DFT results

RuNiSi₄ [P4/mmm, tetragonal]; MACE-MPA-0 (machine-learned potential) (remark: doubtful: it relaxed to a cell whose proportions differ from the given one's by over 8%); cell volume (Z = 1): 86.15 Å³
SnGeSi₄N₈ [Pm, monoclinic]; DFT (r2SCAN); cell volume: 162.7 Å³; number of formula units Z: 1
ordered In₁.₅Ga₀.₅S₃ [R3, rhombohedral]; DFT-LDA; cell volume (hexagonal axes): 615.3 Å³; number of atoms in the cell: 30
CuVI₃ [P6₃/m, hexagonal]; DFT (r2SCAN); cell volume: 310.8 Å³; number of formula units Z: 2; volume per atom: 31.08 Å³
KLaSn₂O₆ [Imm2, orthorhombic]; BEEF-vdW; cell volume (20 atoms): 279.0 Å³
Na₂PbInF₈ [Pmmm, orthorhombic]; DFT (r2SCAN); cell volume: 155.2 Å³; number of atoms in the cell: 12
Zr5Al [Cmmm]; DFT (r2SCAN); cell volume (Z = 2): 262.0 Å³
W₄Ta₃Mo₉ [Pm3̄m, cubic]; PET-OMat-S (machine-learned potential); cell volume: 260.0 Å³; number of formula units Z: 1
Pd₃Fe [C2/m, monoclinic]; EAM (force field); cell volume (8 atoms): 111.9 Å³
SrIn [P63/mmc]; hybrid DFT (HSE06); cell volume (8 atoms): 336.5 Å³
Co₂Al₂Ge [P3̄m1, trigonal]; hybrid DFT (HSE06); cell volume (Z = 1): 65.19 Å³; volume per atom: 13.04 Å³
PbSiO₃ [R32, rhombohedral]; DFT (PBE); cell volume (hexagonal axes): 362.3 Å³; number of atoms in the cell: 30
Y₂CBr₂ [P3̄m1, trigonal]; r2SCAN+rVV10; cell volume: 118.5 Å³; number of formula units Z: 1; volume per atom: 23.69 Å³
fct CoPt; RPBE; cell volume (Z = 1): 27.69 Å³
ZnSe [P4₂/mnm, tetragonal]; rSCAN; cell volume (Z = 4): 190.8 Å³
CaSnF₆ [Fm3̄m, cubic]; SevenNet-0 (machine-learned potential); cell volume: 619.6 Å³; number of atoms in the cell: 32; volume per atom: 19.36 Å³